[r²SCAN] KNaTiO₃ (space group I4mm, No. 107): cell volume V (Z = 2) = 168.7 Å³
[r²SCAN] Zr₃Ru₃GeAs₂ (space group P-62m, No. 189): cell volume V = 147.9 Å³, number of formula units Z = 1
[r²SCAN] Li₃ScCl₆ (space group C2/m, No. 12): cell volume V = 415.2 Å³, number of formula units Z = 2
[r2SCAN+rVV10] Th3OsH4O4 (space group P4/mmm): cell volume V = 142.9 Å³, number of formula units Z = 1
[r²SCAN] Eu2H3I (space group P-3m1): cell volume V (6 atoms) = 109.9 Å³, volume per atom = 18.32 Å³
[r²SCAN] Tb2Ni2In (space group Cmmm): cell volume V (10 atoms) = 203.1 Å³
[vdW-DF2] Tl3TaS4 (space group I-43m): cell volume V = 517.6 Å³, number of atoms in the cell = 16, volume per atom = 32.35 Å³
[r²SCAN] MgMn3OTe3 (space group C2): cell volume V (16 atoms) = 407.9 Å³
[r2SCAN+U] CoMnO₂ (space group P3m1, No. 156): cell volume V (4 atoms) = 50.40 Å³
[PET-OMAD-S+D3(BJ) (machine-learned potential)] Ga₄Se₃S (space group P3m1, No. 156): cell volume V (8 atoms) = 177.9 Å³, volume per atom = 22.24 Å³
[PBEsol] ScN (space group P6₃/mmc, No. 194): cell volume V = 46.23 Å³, number of formula units Z = 2
[SevenNet-0 (machine-learned potential)] Ni₄MnCu₃ (space group I4/mmm, No. 139): cell volume V = 184.9 Å³, number of formula units Z = 2, volume per atom = 11.55 Å³
[r²SCAN] FeGa3O6 (space group Cm): cell volume V (Z = 2) = 214.4 Å³, volume per atom = 10.72 Å³
[r²SCAN] Pt₂Tl₂Ga (space group P-3m1, No. 164): cell volume V (Z = 1) = 109.0 Å³, volume per atom = 21.80 Å³
[PBEsol] V₁₀CuAu (space group C2/m, No. 12) (remark: doubtful: it relaxed to a cell whose proportions differ from the given one's by over 8%): cell volume V = 315.0 Å³, number of formula units Z = 2
[r2SCAN-L] MoVAl6 (space group P4/mmm): cell volume V = 116.5 Å³, number of atoms in the cell = 8, volume per atom = 14.56 Å³